At the r2SCAN level, ZnHgTe₂ (P3m1, #156) shows a unit cell volume (4 atoms) of 127.3 Å³.

At the r2SCAN level, LiAl(CN2)2 (C2/c) shows a conventional cell volume (Z = 4) of 315.5 Å³.

At the MACE-MPA-0+D3(BJ) (machine-learned potential) level, Lu2TaNbO8 (P2) shows a unit cell volume (12 atoms) of 141.4 Å³.

At the LDA level, LiH₂OCl (Pmma, #51) shows a unit-cell volume of 101.4 Å³ and a number of atoms in the cell of 10.